DFT results

Calculations on LiTlMoF<sub>6</sub> [C2] with HSE06 yield a maximum magnitude of the atomic-sphere moment μ(Mo) of 1.09 Bohr magnetons.
Calculations on a Mg vacancy in Mg<sub>3</sub>MoN<sub>4</sub> [Pmn2<sub>1</sub>] (lattice site 2a (0 0.16 0), host decomposition products as atomic reservoirs) with r²SCAN with HSE06 band edges (remark: further charges may be stable) yield a formation energy ΔE<sub>f</sub> with the Fermi level at the center of the bandgap of 4.30 eV.
Calculations on Ti<sub>5</sub>In<sub>2</sub>Sb [I4/mcm] (wavelength: 633, thickness: 10) with r2SCAN yield a CIELAB yellow-blue coordinate b* of 2, a CIELAB chroma of 3, a solar absorptance of a flat surface of 46 %, a T<sub>vis</sub> (daylight, 10 nm thick film) of 25 %, a spectral width of the hyperbolic region of 0.00 eV and a polarization-dependent reflectance difference (633 nm) of 1 points.
With r2SCAN, we obtain for CaYRhPd [F-43m] a modulus of rigidity of 26.2 GPa, a Young's modulus E of 71.5 GPa, a lateral contraction ratio ν of 0.36, a D<sub>calc</sub> of 6.87 g/cm3, a modulus of hydrostatic compression of 87.8 GPa and a universal anisotropy of 0.24.
With HSE06, we obtain for Li<sub>2</sub>MnSn<sub>3</sub>O<sub>8</sub> [R-3m] a computed smallest direct gap of 2.20 eV and a computed band gap with SOC of 2.18 eV.
Calculations on amorphous Ni70Pd30 with r2SCAN (remark: a learned potential made the glass; some cells are partly ordered; this method failed its lab check) yield a total thermal conductivity κ<sub>tot</sub> at room temperature of 13.0 W m⁻¹ K⁻¹, an electronic thermal conductivity κ<sub>e</sub> at room temperature of 12.1 W m⁻¹ K⁻¹ and a phonon thermal conductivity at room temperature of 0.87 W m⁻¹ K⁻¹.
With r²SCAN+SOC, we obtain for holes in Rb2LiAsO4 [Cmc21] (remark: The holes are so heavy that they may hop rather than move in bands, which the calculation assumes) a Seebeck coefficient at room temperature and a carrier concentration of 1e+18 cm⁻³ of 732 uV/K, a Seebeck coefficient at room temperature and a carrier concentration of 1e+19 cm⁻³ of 534 uV/K, a Seebeck coefficient at room temperature and a carrier concentration of 1e+20 cm⁻³ of 338 uV/K and a Seebeck coefficient at room temperature and a carrier concentration of 1e+21 cm⁻³ of 155 uV/K.
With r²SCAN+D3(BJ)-ATM, we obtain for the (010) surface of TiMoAl2 [Imm2] (8.4 Å film) a specific surface energy of 2.21 J/m2.